* U4BeSi3 (Pmm2, orthorhombic): the free ion's multiplets effective magnetic moment of the free f ion at 300 K 3.8 μB
* GdSI (Pmmn, orthorhombic): the free ion's multiplets effective magnetic moment of the free f ion at 300 K 7.9 μB
* Gd5Pd2Bi (I4/mcm, tetragonal): the free ion's multiplets effective magnetic moment of the free f ion at 300 K 7.9 μB